r2SCAN predicts that hexagonal Y5Sc4 (P63/mcm) has a plasma frequency ωp of 1.33 eV, an rms band velocity at the Fermi level of 1.50 ×10⁵ m/s, a ρλ of 45.0 ×10⁻¹⁶ Ω m², a smallest principal plasma frequency of 1.06 eV, a maximum plasma frequency of 1.76 eV and a ρλ product along the best axis of 27.1 ×10⁻¹⁶ Ω m². r2SCAN predicts that monoclinic Er(SeO3)F (P21/c) (temperature: 600 K) has a lattice thermal conductivity (kL) of 1.6 W/m·K, a lattice contribution to thermal conductivity in the isotopically pure limit of 1.6 W/m·K, a κ_lat (grain size 100 nm) of 1.4 W/m·K, a lattice thermal diffusivity of 0.56 mm²/s, a heat capacity at constant volume (Cv) of 2.94 MJ/(m³ K) and a heat-capacity-weighted anharmonic linewidth (% of frequency) of 4.9. r2SCAN predicts that monoclinic Ca2InVO6 (P21/c) (temperature: 300 K) has a phonon thermal conductivity in the a direction inside one 100 nm grain of 2.8 W/m·K, an intragrain lattice thermal conductivity along b for a grain size of 100 nm of 2.7 W/m·K and an intragranular κ_lat along the c axis (grain size 100 nm) of 2.9 W/m·K. isotropic Eliashberg theory in r2SCAN predicts that tetragonal Fe5AlSi4 (P4/mmm) has a Tc (iso. Eliashberg, r2SCAN, incl. any SOC correction) of 0.0 K. r2SCAN gives tetragonal CaY2Ir2 (P4/mbm) a theoretical Eg (with SOC) of 0.00 eV. LDA predicts that rhombohedral SrAg2PbCl6 (R-3) has a min. optical phonon freq. at Γ (imag. as negative) of 23.89 cm⁻¹. r2SCAN gives orthorhombic Hf3Co2 (Immm) an imaginary part of the interband dielectric function at 0.5 eV of 56, an imaginary part of the interband dielectric function at 0.75 eV of 49, an imaginary part of the interband dielectric function at 1 eV of 47, an imaginary part of the interband dielectric function at 1.25 eV of 35, an imaginary part of the interband dielectric function at 1.5 eV of 29 and an imaginary part of the interband dielectric function at 2 eV of 27. r2SCAN gives rhombohedral Ba2Pt6GaP (R-3m) an occupation n_5p per Ba atom of 6.0, a mean energy of the filled barium 5p states measured from the Fermi level of -13.38 eV, an occupation n_5d per Pt atom of 9.1, a mean energy of the filled platinum 5d states measured from the Fermi level of -3.06 eV, an occupation n_4s per Ga atom of 1.2 and a mean energy of the filled gallium 4s states measured from the Fermi level of -7.42 eV.